{"compound": "rhombohedral copper gallium oxide (01-12) covered by monoclinic CuAl(001)", "method": "r2SCAN+rVV10", "remark": "this method failed a lab check: work of separation", "W_sep [J m-2]": 1.37}